Simulation summary

AlGaRu2 [P4/mmm] was studied in r2SCAN, where its unit cell volume equals 53.52 Å³ and its number of formula units Z equals 1.
Within r2SCAN, SnTi2B [R-3m] is found to have a unit cell volume (hexagonal axes, Z = 6) of 366.7 Å³.
Within LDA, face-centered cubic Sb is found to have a unit cell volume of 103.0 Å³ and a number of atoms in the cell of 4.
Within PBEsol, SnNiAg2 [Fm-3m] is found to have a unit cell volume (Z = 4) of 259.8 Å³.
Within r2SCAN+rVV10, VRh5Te2S2 [P4mm] is found to have a unit cell volume of 171.9 Å³, a number of formula units Z of 1 and a volume per atom of 17.19 Å³.
SnS2 [Pnnm] was studied in optB88-vdW, where its unit cell volume equals 165.8 Å³ and its number of atoms in the cell equals 6.
Co3Y [R-3m] was studied in MACE-MPA-0 (machine-learned potential), where its unit cell volume (hexagonal axes) equals 527.1 Å³ and its number of formula units Z equals 9.
BeSiP2 [Pmn21] was studied in SOGGA11, where its unit cell volume (Z = 2) equals 132.3 Å³.
BiZn2SbN4 [Pmn21] was studied in MACE-MPA-0+D3(BJ) (machine-learned potential), where its unit cell volume (16 atoms) equals 234.2 Å³.
Within Stillinger-Weber (force field), Zn2CdTeSe2 [P3m1] is found to have a unit cell volume of 157.5 Å³ and a number of formula units Z of 1.
Within r2SCAN+U, Na2Ni2TeO6 [C2/m] is found to have a unit cell volume of 257.2 Å³ and a number of formula units Z of 2.
Within LDA, Ta3C2 [R3m] is found to have a unit cell volume (hexagonal axes, 15 atoms) of 184.6 Å³ and a volume per atom of 12.31 Å³.
ZnCd3Ti11Mg6CsB30 [P3m1] was studied in r2SCAN, where its unit cell volume (Z = 1) equals 552.8 Å³.
Al2GaInAg4S8 [Amm2] was studied in PBEsol, where its unit cell volume equals 685.5 Å³ and its number of formula units Z equals 2.
Within r2SCAN, UVC2 [Pnma] is found to have a unit cell volume of 190.2 Å³ and a number of atoms in the cell of 16.
Zn3NiRh2 [P4/mmm] was studied in PBEsol, where its unit cell volume (6 atoms) equals 75.46 Å³.